Computed values

r2SCAN+rVV10 gives Rb2HgZn2Cl6 (P-1) a cell volume per atom of 30 Å³ per atom.